DFT results

According to r2SCAN+rVV10, orthorhombic KHg2InS4 (I222) has a shear elastic modulus of 12.8 GPa, a Young modulus of 33.1 GPa, a Poisson coefficient of 0.29, a mass per unit volume of 5.30 g/cc, a bulk modulus −V(∂P/∂V) of 22.8 GPa and an elastic anisotropy (universal index) of 1.4.
At the DFT-r2SCAN level, AgIBr2 (C2/m) shows a lattice parameter a of 7.528 Å, a b of 4.223 Å, a cell parameter along the c axis of 8.021 Å, a mass per unit volume of 5.148 g/cc, an average nearest-neighbor distance of 2.770 Å and an interaxial angle β in the conventional cell of 93.32 °.
According to PBEsol+D3(BJ), C substituting for P (next to 1 Al and 3 Ga) in Ga7AlN6P2 (Cm) (1 in 4) has a theoretical E_LUMO − E_HOMO of 0.000 eV.
At the DFT-r2SCAN level, monoclinic ZnSnO2 (C2/m) (remark: without LO-TO splitting) shows a maximum zone-center phonon frequency (no LO-TO splitting) of 591 1/cm.